formula, space group, theory, remark, result
SiBrF3, P21, r2SCAN+rVV10, -, cell volume V 186.9 Å³; number of atoms in the cell 10
LuRhSn, P-62m, r²SCAN, -, unit-cell volume (Z = 3) 180.2 Å³
Zr6ZnBi2, P-62m, PET-OMAD-S (machine-learned potential), -, volume of the unit cell (9 atoms) 198.5 Å³
Ba6Co2NiGe3, Cm, PET-OMat-S (machine-learned potential), -, cell volume (24 atoms) 850.0 Å³; volume per atom 35.41 Å³
TiNi6Pb, P4/mmm, HSE, -, volume of the conventional unit cell (Z = 1) 98.32 Å³; volume per atom 12.29 Å³
NaCa2P, P63/mmc, r2SCAN+rVV10, -, conventional cell volume 235.8 Å³; number of formula units Z 2; volume per atom 29.47 Å³
Si3BN5, P-62c, r²SCAN, -, unit cell volume (54 atoms) 544.9 Å³
Li7O3, P-3m1, r²SCAN, -, cell volume V 743.2 Å³; number of formula units Z 8; volume per atom 9.290 Å³
MgAg5, R32, r²SCAN, -, "volume of the unit cell (hexagonal axes, Z = 3) 313.4 Å³; volume per atom 17.41 Å³"
WCrRu2N4, P3m1, SevenNet-l3i5 (machine-learned potential), not the ground state, unit cell volume 84.19 Å³; number of atoms in the cell 8; volume per atom 10.52 Å³
LiScB2O5, P-1, HSE, -, unit-cell volume 188.8 Å³; number of formula units Z 2; volume per atom 10.49 Å³
ZrV2WN2, I-4m2, GGA-PBEsol, -, cell volume V 557.1 Å³; number of formula units Z 8
BaAgAl6, P4/mmm, GGA-PBEsol, -, cell volume 168.5 Å³; number of formula units Z 1
Mo2RhCo, I4/mmm, GGA-PBEsol, -, cell volume V 107.3 Å³; number of formula units Z 2
SrCaPb2Te4, P2/m, HSE, -, unit cell volume 280.6 Å³; number of formula units Z 1
Sr2CaRh2, Immm, r²SCAN, -, unit-cell volume 266.9 Å³; number of formula units Z 2